Simulation summary

* tetragonal Na<sub>3</sub>PaF<sub>8</sub> (001)/orthorhombic MoO<sub>3</sub> (100) junction: r2SCAN+rVV10 with HSE06 band edges valence band offset E<sub>v</sub>(Na<sub>3</sub>PaF<sub>8</sub>) − E<sub>v</sub>(MoO<sub>3</sub>) 1.87 eV, conduction band offset E<sub>c</sub>(Na<sub>3</sub>PaF<sub>8</sub>) − E<sub>c</sub>(MoO<sub>3</sub>) 4.98 eV
* Ca<sub>2</sub>SrP<sub>2</sub> (Pnma): the study of doping limits (r2SCAN+rVV10, against HSE06's band edges) p-type doping limit above the VBM 0.29 eV, n-type Fermi-level pinning position below the conduction band edge -0.61 eV, larger of the doping-limit offsets E<sub>C</sub> − E<sub>lim</sub>(n) and E<sub>lim</sub>(p) − E<sub>V</sub> 0.29 eV
* PdGeO<sub>4</sub> (C2/m), T = 600 K: r2SCAN+rVV10 median speed of the phonons responsible for heat conduction along the hardest heat-flow direction 1.6 km/s, median lifetime of phonons carrying heat along the worst-conducting direction 27 ps
* CoAgP (P4/nmm): PET-OMat-S (machine-learned potential) arithmetic mean of the Voigt and Reuss shear moduli 24.98 GPa, VRH Young's modulus 69.84 GPa, elastic stiffness constant C<sub>11</sub> 156.2 GPa, elastic stiffness constant C<sub>12</sub> 72.42 GPa, elastic stiffness constant C<sub>13</sub> 102.0 GPa, elastic stiffness constant C<sub>33</sub> 177.4 GPa
* PuMgCsF<sub>6</sub> (Imma): r2SCAN+U E<sub>hull</sub> 50 meV/atom, mass per unit volume 5.63 g/cm^3
* GeRuS (Pmn2<sub>1</sub>), T = 300 K: r2SCAN third-order force as a percentage of the second-order force for classical thermal displacements 12, percentage share of four-phonon interactions in the scattering of heat-conducting phonons 3, percentage contribution of tunneling to thermal conductivity 0.00
* Sc<sub>2</sub>S<sub>3</sub> (Fddd): r2SCAN phonon free energy at 50 K 43 meV/atom, phonon free energy at 100 K 41 meV/atom, phonon free energy at 200 K 28 meV/atom, phonon free energy at 298 K 6 meV/atom, phonon free energy at 600 K -102 meV/atom, phonon free energy at 1000 K -304 meV/atom
* TiMnS<sub>3</sub> (R-3): r2SCAN electric field gradient V<sub>zz</sub> at Mn -0.119 ×10²¹ V/m², electric field gradient asymmetry η at the manganese nucleus 0.00, absolute value of eQV_zz/h at the manganese nucleus 0.950 MHz, highest NQR transition frequency for Mn 0.285 MHz, electric field gradient V<sub>zz</sub> at Ti -0.25 ×10²¹ V/m², electric field gradient asymmetry η at the titanium nucleus 0.00
* LaPS (Pnma): r2SCAN ⟨q<sub>Bader</sub>⟩(La) 1.82 e, ⟨q<sub>Bader</sub>⟩(P) -0.56 e, ⟨q<sub>Bader</sub>⟩(S) -1.26 e
* Mo<sub>2</sub>CSi (P6<sub>3</sub>/mmc): HSE12 lowest ω<sub>opt</sub>(Γ) (< 0 if imaginary) 77.66 cm⁻¹
* ZrZn<sub>2</sub>F<sub>8</sub> (C2/m): r2SCAN shifted to the HSE06 gap refractive index extrapolated to infinite wavelength 1.52, optical dielectric constant 2.31, refractive index at 589 nm 1.53, optical birefringence (λ → ∞) 0.025, birefringence at a wavelength of 589 nm 0.026, V<sub>d</sub> 79
* AuIr<sub>3</sub>LaB (P6/mmm): r2SCAN ⟨V<sub>Bader</sub>⟩(La) 19.4 Å^3, ⟨V<sub>Bader</sub>⟩(Ir) 18.1 Å^3, ⟨V<sub>Bader</sub>⟩(Au) 19.1 Å^3, ⟨V<sub>Bader</sub>⟩(B) 6.1 Å^3
* CuAgSrSi<sub>2</sub> (F222): PET-OMAD-S (machine-learned potential) volume per atom 18.2 Å³ per atom
* Mo<sub>3</sub>W(001) (P4/mmm), terminated by a half layer of Mo over Mo and W: r2SCAN vacuum work function 2.99 eV
* Al<sub>4</sub>ZnSr<sub>3</sub> (Pmmn): r2SCAN (remark: metallic, and in good metals electrons carry most of the heat) bulk modulus divided by modulus of rigidity 1.66, longitudinal wave speed c<sub>L</sub> 4.63 km/s, transverse acoustic velocity 2.67 km/s, mean sound velocity v<sub>m</sub> 2.97 km/s, θ<sub>Debye</sub> 291 K, glass limit of κ<sub>lat</sub> 0.60 W/m-K
* Ni8In2Sb (C2/m): r2SCAN ⟨q<sub>Bader</sub>⟩(Ni) -0.14 e, ⟨q<sub>Bader</sub>⟩(In) 0.44 e, ⟨q<sub>Bader</sub>⟩(Sb) 0.27 e
* AlSrF<sub>5</sub> (P2<sub>1</sub>/c), point defect S<sub>F</sub>, 4e Wyckoff site, (x, y, z) = (0.22, 0.61, 0.85): r2SCAN with HSE06 band edges (remark: further charges may be stable) (+2/+3) charge transition level above the VBM 1.86 eV, (+2/+3) charge transition level below the CBM 7.96 eV, (+1/+2) charge transition level above the VBM 2.90 eV, (+1/+2) charge transition level below the CBM 6.92 eV, (0/+1) charge transition level above the VBM 3.84 eV, (0/+1) charge transition level below the CBM 5.97 eV
* InCr<sub>4</sub>GeC<sub>2</sub> (P-6m2): r2SCAN saturation magnetic polarisation J<sub>s</sub> 0.023 T, electron spin polarisation at ε<sub>F</sub> 0.0 %
* Pt<sub>6</sub>Pd<sub>2</sub>LaCaB<sub>2</sub> (P6/mmm): r2SCAN (ρλ)_max (worst transport axis) 20.6 ×10⁻¹⁶ Ω m²
* beta-HgS, point defect La<sub>Hg</sub>: HSE06 (0/+1) charge transition level above the VBM 0.39 eV, (0/+1) charge transition level below the CBM 0.00 eV
* Zr<sub>0.54</sub>Ti<sub>0.21</sub>Fe<sub>0.18</sub>Ni<sub>0.07</sub> glass: r2SCAN (remark: a learned potential made the glass) constant-volume specific heat (harmonic approximation, 500 K) 0.334 kJ/(kg K), constant-volume specific heat (harmonic approximation, 600 K) 0.335 kJ/(kg K)
* Ga<sub>3</sub>InNi<sub>4</sub>La<sub>2</sub> (P-4m2): r2SCAN ΔE<sub>f</sub> -0.52 eV per atom
* GaZnAgTe<sub>3</sub> (Cm): QSGW QSGW direct band gap 1.44 eV
* Ag3ScF6 (P6322): r2SCAN ΔE<sub>f</sub> -2.36 eV per atom
* TaLaO<sub>4</sub> (C2/m): r2SCAN mean distance d<sub>avg</sub> of the 6 nearest atoms from the La site 2.428 Å
* BeZnSe<sub>2</sub> (Pna2<sub>1</sub>), T = 300 K: r2SCAN third-order force as a percentage of the second-order force for classical thermal displacements 18, percentage share of four-phonon interactions in the scattering of heat-conducting phonons 8, percentage contribution of tunneling to thermal conductivity 1
* ZnMn4Se8 (F-43m): r2SCAN minimum Zn–Se interatomic distance 2.43 Å, minimum Mn–Se interatomic distance 2.50 Å
* Sr3Y2Si3 (Pc): r2SCAN (remark: the magnetic order is undecided) maximum local moment m<sub>max</sub> 0.18 μ_B, saturation magnetic polarisation J<sub>s</sub> 0.02 T, spin polarization ratio at the Fermi energy (absolute value) 28 %, energy advantage of parallel spin alignment over the best alternative arrangement 0.0 meV per magnetic atom
* PuHg<sub>2</sub>Rb<sub>2</sub>Te<sub>4</sub> (C2/m): r2SCAN+rVV10 ⟨q<sub>Bader</sub>⟩(Rb) 0.79 e, ⟨q<sub>Bader</sub>⟩(Hg) 0.01 e, ⟨q<sub>Bader</sub>⟩(Pu) 1.52 e, ⟨q<sub>Bader</sub>⟩(Te) -0.78 e
* Ir<sub>5</sub>Fe (Cmmm): r2SCAN shear modulus 191 GPa, tensile modulus 479 GPa, lateral contraction ratio ν 0.26, mass per unit volume 20.2 g/cm^3, bulk modulus 326 GPa, universal elastic anisotropy index 0.28
* PuInTl<sub>2</sub>Cl<sub>8</sub> (P2/m): HSE06 calculated bandgap energy 3.11 eV
* Sn<sub>2</sub>ZnNi<sub>4</sub>Y (R-3m): r2SCAN Sn 5s electron count per atom (filled states) 1.4, centroid of the occupied Sn 5s PDOS (E<sub>F</sub> = 0) -8.43 eV, Sn 5p electron count per atom (filled states) 3.2, centroid of the occupied Sn 5p PDOS (E<sub>F</sub> = 0) -3.74 eV